When trigonal Cs₂CeCl₆ (cesium hexachlorocerate(IV)) (space group P3̄m1) is calculated with hybrid DFT (HSE06), the calculated least direct gap is 3.21 eV. We ran DFT (r2SCAN) on BaPd(SeO3)2 (space group C2/c) and found that its elastic constant (C11) is 39.1 GPa, its elastic constant (C12) is 30.9 GPa, its elastic constant (C13) is 39.8 GPa, its elastic constant (C22) is 81.1 GPa, its elastic constant (C23) is 45.7 GPa and its elastic constant (C33) is 84.7 GPa. We ran DFT (r2SCAN) on the rhombohedral PrMg₂Ni₇Al₂(011̄8) surface (space group R3̄m) (no spin) and found that its work function is 3.91 eV. We ran r²SCAN+rVV10 on monoclinic AgBi₂ (space group C2/m) and found that its resistivity times mean free path along worst axis is 12.0 ×10⁻¹⁶ Ω m². When the orthorhombic TaNiGe(010) surface (space group Pnma) (5.6 Å film) is calculated with SG4, the work function is 4.63 eV. When monoclinic Hf₂V₄Zn₃C₃ (space group C2/c) is calculated with DFT (r2SCAN), the states at the Fermi level per eV per atom of its element (Hf 5d) is 0.53, the states at the Fermi level per eV per atom of its element (V 3d) is 0.84, the states at the Fermi level per eV per atom of its element (Zn 3d) is 0.016 and the states at the Fermi level per eV per atom of its element (C 2p) is 0.057. When LiScSiO4 (space group Pnma) is calculated with DFT (r2SCAN), the rms displacement at 298 K (Si, a) is 0.062 Å, the rms displacement at 298 K (Si, b) is 0.066 Å, the rms displacement at 298 K (Si, c) is 0.061 Å, the rms displacement at 298 K (O, a) is 0.080 Å, the rms displacement at 298 K (O, b) is 0.082 Å and the rms displacement at 298 K (O, c) is 0.076 Å. When tetragonal ScZr₂Cu₃ (space group P4/mmm) is calculated with DFT (r2SCAN), the field gradient Vzz (Sc) is -0.60 ×10²¹ V/m², the field gradient's asymmetry (Sc) is 0.00, the quadrupole coupling size (Sc) is 3.20 MHz, the highest NQR line (Sc) is 0.687 MHz, the field gradient Vzz (Zr) is 1.17 ×10²¹ V/m² and the field gradient's asymmetry (Zr) is 0.00. When CaYMg2Au4 (space group R-3m) is calculated with DFT (r2SCAN), the calculated band gap is 0.00 eV. When interstitial As in ZB gallium arsenide is calculated with r²SCAN with HSE06 band edges, the transition level above valence band (+2/+1) is 0.02 eV, the transition level below conduction band (+2/+1) is 1.33 eV, the transition level above valence band (0/-1) is 1.02 eV and the transition level below conduction band (0/-1) is 0.33 eV. When Rb3SiTe3 (space group C2/m) is calculated with r²SCAN+rVV10, the distance to the next valence band is 0.16 eV. We ran r²SCAN + spin-orbit coupling on holes in C2H3CuN4S (space group P21/c) (remark: The holes are so heavy that they may hop rather than move in bands, which the calculation assumes) and found that its Seebeck coefficient at 300 K (doping 1e+18 per cm³) is 801 μV/K, its Seebeck coefficient at 300 K (doping 1e+19 per cm³) is 602 μV/K, its Seebeck coefficient at 300 K (doping 1e+20 per cm³) is 404 μV/K and its Seebeck coefficient at 300 K (doping 1e+21 per cm³) is 202 μV/K. We ran a fit to the RPA's screening (on r²SCAN's bands) on rhombohedral YBiO₃ (space group R3c) and found that its inverse range of the screening is 1.33 Å⁻¹. We ran DFT (PBEsol) on monoclinic Mg₄BeCdTe₆ (space group Cm) and found that its volume is 31.3 Å³ per atom. We ran r²SCAN+rVV10 with HSE06 band edges on a Li dopant on a Cd site in tetragonal MgCd₄S₅ (space group I4̄) (in the growth that favours it most) and found that its formation energy with Fermi level at valence band top (charge +1) is 0.85 eV, its formation energy with Fermi level at valence band top (charge 0) is 1.25 eV and its formation energy with Fermi level at valence band top (charge -1) is 1.74 eV. When rhombohedral Mo₂O₃ (molybdenum(III) oxide) (space group R3̄c) is calculated with DFT (r2SCAN) (remark: without scattering by electrons), the lattice thermal conductivity along a at 300 K by the Boltzmann equation in r2SCAN is 34.46 W/(m K), the lattice thermal conductivity along b at 300 K by the Boltzmann equation in r2SCAN is 34.46 W/(m K), the lattice thermal conductivity along c at 300 K by the Boltzmann equation in r2SCAN is 48.44 W/(m K), the mean lattice thermal conductivity with one isotope of each element at 300 K by the Boltzmann equation in r2SCAN is 43.77 W/(m K) and the lattice thermal conductivity in its best direction at 300 K by the Boltzmann equation in r2SCAN is 48.44 W/(m K). We ran r²SCAN+U on triclinic MgCrSF₅ (space group P1̄) and found that its bulk modulus is 53 GPa. We ran r²SCAN+U on monoclinic AgCrO₂F₂ (space group P2₁/m) and found that its mean on site force constant (Ag) is 96 N/m, its mean on site force constant (Cr) is 462 N/m, its mean on site force constant (O) is 215 N/m and its mean on site force constant (F) is 106 N/m. We ran DFT (r2SCAN) on rhombohedral NaSc₂PaO₆ (space group R3) and found that its formation energy is -3.51 eV per atom. When trigonal Sr₃Mn₂ZrO₉ (space group P3̄m1) is calculated with r²SCAN+U shifted to the HSE06 gap, the onset of direct absorption at 1 per μm is 3.47 eV, the calculated onset above band gap is 0.34 eV, the onset of direct absorption at 10 per μm is 3.74 eV, the direct absorption at 589 nm is 0.00 per μm and the efficiency of an ideal solar cell 0.5 μm thick by direct absorption is 1.4 %. When rhombohedral Gd₃ScO₆ (space group R3̄) is calculated with hybrid DFT (HSE06), the calculated band gap is 5.87 eV. When SrHfO3/SrZr0.5Ti0.5O3 on SrHfO3(001) is calculated with a dielectric-dependent hybrid + spin-orbit coupling (remark: this method failed a lab check: barrier for electrons), the electron barrier from the first layer into the second is -1.638 eV. When tetragonal La₂InSi₂ (space group P4/mbm) is calculated with DFT (r2SCAN), the formation energy is -0.75 eV per atom. When R-3m AgInO2(01-12) on P4/ncc Sr3SiO5(101) is calculated with r²SCAN+rVV10, the work of separation is 1.21 J/m², the shortest distance across is 2.12 Å and the interface dipole is 0.79 eV.